First-principles data

## P6₃/mmc WSe₂(0001)/P2₁2₁2₁ KAs(010) junction
r2SCAN+rVV10 with HSE06 band edges results
VBO (film − the substrate): -0.998 eV
CBO (film − the substrate): -0.928 eV

## P4/nmm PrOI(001)/Pnma CsPbBr₃(010) junction
r2SCAN+rVV10 with HSE06 band edges results
remark: 4f levels left out
VBO (film − the substrate): -1.31 eV
CBO (film − the substrate): 1.34 eV

## P2₁/m HfSe₃(001)/Cmc2₁ Al₄CO₄(110) junction
r2SCAN+rVV10 with HSE06 band edges results
VBO (film − the substrate): 1.22 eV
CBO (film − the substrate): -3.17 eV

## P63mc AlN(0001)A on P-6m2 GaSe(0001)
r2SCAN+rVV10 with HSE06 band edges results
VBO (film − the substrate): -2.93 eV
CBO (film − the substrate): 0.932 eV

## Pnma CaZrO₃(001)/P6̄2m SrP(101̄0) junction
r2SCAN+rVV10 with HSE06 band edges results
VBO (film − the substrate): -4.02 eV
CBO (film − the substrate): 0.477 eV

## F4̄3m GaP(110)/C2/m Sc₂Si₂O₇(110) junction
r2SCAN+rVV10 with HSE06 band edges results
VBO (film − the substrate): 3.73 eV
CBO (film − the substrate): -0.440 eV

## R-3c Ga2O3(01-12) on R-3c Al2O3(01-12), fit 2
r2SCAN+rVV10 with dielectric-dependent hybrid r2SCAN band edges results
remark: this method missed its lab check
VBO (film − the substrate): 0.81 eV
CBO (film − the substrate): -3.60 eV
expt.: the interface of Al2O3 with Ga2O3: conduction band offset 3.16 eV (Al2O3's edge is the higher, sputtered Al2O3, type II, XPS and REELS gaps); the interface of Ga2O3 with Al2O3: valence band offset 0.86 eV (Al2O3's edge is the higher, film, sputtered Al2O3, type II, XPS)

## P4̄m2 AlInP₂(112) [zincblende (110)]/I4̄2d AgInS₂(110) junction, coincidence cell 2
r2SCAN+rVV10 with HSE06 band edges results
remark: not checked against measurements
VBO (film − the substrate): 0.26 eV
CBO (film − the substrate): 0.99 eV

## Ia3̄ In₂O₃(110)/Ia3̄ Dy₂O₃(110) junction
r2SCAN+rVV10 with HSE06 band edges results
remark: 4f levels left out
VBO (film − the substrate): 0.216 eV
CBO (film − the substrate): -2.67 eV

## P63mc MgTe(10-10) on P42/mnm MgF2(100)
r2SCAN+rVV10 with HSE06 band edges results
VBO (film − the substrate): 5.50 eV
CBO (film − the substrate): -1.02 eV

## Pnma Sb2S3(100) on F-43m CdTe(110)
r2SCAN+rVV10 with HSE06 band edges results
VBO (film − the substrate): -0.475 eV
CBO (film − the substrate): 0.0188 eV

## I-42d ZnCN2(110) on P-4m2 InGaP2(100) [zincblende (110)]
r2SCAN+rVV10 with HSE06 band edges results
VBO (film − the substrate): -1.71 eV
CBO (film − the substrate): 1.43 eV

## Pnma MoO3(100) on Fm-3m NaI(110)
r2SCAN+rVV10 with HSE06 band edges results
VBO (film − the substrate): -2.83 eV
CBO (film − the substrate): -4.09 eV

## F4̄3m BeTe(110)/P2₁3 FeSi(110) junction
r2SCAN+rVV10 with HSE06 band edges results
VBO (film − the substrate): 0.24 eV
CBO (film − the substrate): 1.17 eV

## P4/nmm BaHBr(001)/Fm3̄m CaTe(100) junction
r2SCAN+rVV10 with HSE06 band edges results
VBO (film − the substrate): -1.65 eV
CBO (film − the substrate): 0.40 eV

## R3̄c IrF₃(112̄0)/P3̄m1 Mg₃Sb₂(101̄1) junction
r2SCAN+rVV10 with HSE06 band edges results
VBO (film − the substrate): -1.75 eV
CBO (film − the substrate): 0.96 eV

## Pm-3m BaSnO3(110) on F-43m ZnSe(110)
r2SCAN+rVV10 with HSE06 band edges results
VBO (film − the substrate): -2.69 eV
CBO (film − the substrate): -2.44 eV

## C2/c SrGeO3(10-1) on I-42d SiO2(001), fit 2
r2SCAN+rVV10 with HSE06 band edges results
VBO (film − the substrate): 1.35 eV
CBO (film − the substrate): -1.21 eV

## I-42d CdSiAs2(110) on P-4m2 InGaP2(100) [zincblende (110)]
r2SCAN+rVV10 with HSE06 band edges results
remark: not checked against measurements
VBO (film − the substrate): 0.20 eV
CBO (film − the substrate): -0.13 eV

## P4̄m2 CdZnTe₂(100) [zincblende (110)]/Fd3̄m La₂Zr₂O₇(110) junction
r2SCAN+rVV10 with HSE06 band edges results
VBO (film − the substrate): 2.43 eV
CBO (film − the substrate): -1.59 eV